Calculated properties

r²SCAN predicts that tetragonal Pt3LaP (space group P4mm) has an energy above hull of 15 meV/atom, a cohesive energy of 6.00 eV/atom, a states at Fermi level of 0.54 per eV per atom, an unenhanced Sommerfeld coefficient of 6.40 mJ/(mol K²), a density of 13.66 g/cm³ and a formation energy with spin-orbit coupling of -1.101 eV/atom.
r²SCAN gives orthorhombic In3CuCa (space group Pnma) an energy above hull of 43 meV/atom, a cohesive energy of 2.97 eV/atom, a states at Fermi level of 0.31 per eV per atom, an unenhanced Sommerfeld coefficient of 3.60 mJ/(mol K²) and a density of 6.47 g/cm³.
r²SCAN gives tetragonal Ir4Cr3W (space group I4/mmm) an energy above hull of 14 meV/atom, a cohesive energy of 6.11 eV/atom, a states at Fermi level of 0.71 per eV per atom, an unenhanced Sommerfeld coefficient of 13.36 mJ/(mol K²), a density of 16.44 g/cm³ and a formation energy with spin-orbit coupling of -0.244 eV/atom.
r²SCAN gives orthorhombic Al2CuRh (space group Cmme) an energy above hull of 0.0 meV/atom, a cohesive energy of 4.88 eV/atom, a states at Fermi level of 0.08 per eV per atom, an unenhanced Sommerfeld coefficient of 0.76 mJ/(mol K²) and a density of 6.95 g/cm³.
r²SCAN predicts that orthorhombic SnDyGe (space group Cmcm) (remark: 4f levels left out) has an energy above hull of 0.0 meV/atom, a states at Fermi level of 0.40 per eV per atom, an unenhanced Sommerfeld coefficient of 2.79 mJ/(mol K²), a density of 8.30 g/cm³ and a formation energy with spin-orbit coupling of -0.683 eV/atom.
r2SCAN+rVV10 gives monoclinic SnSc5Te5 (space group C2/m) an energy above hull of 19 meV/atom, a cohesive energy of 4.67 eV/atom, a states at Fermi level of 0.26 per eV per atom, an unenhanced Sommerfeld coefficient of 6.8 mJ/(mol K²), a density of 5.46 g/cm³ and a formation energy with spin-orbit coupling of -1.293 eV/atom.
r²SCAN predicts that orthorhombic InMg4 (space group Imma) has an energy above hull of 63 meV/atom, a cohesive energy of 1.87 eV/atom, a states at Fermi level of 0.37 per eV per atom, an unenhanced Sommerfeld coefficient of 4.40 mJ/(mol K²) and a density of 3.13 g/cm³.
r²SCAN predicts that rhombohedral Ga4Rh2RuCa (space group R-3m) has an energy above hull of 46 meV/atom, a cohesive energy of 4.43 eV/atom, a states at Fermi level of 0.27 per eV per atom, an unenhanced Sommerfeld coefficient of 5.20 mJ/(mol K²) and a density of 7.73 g/cm³.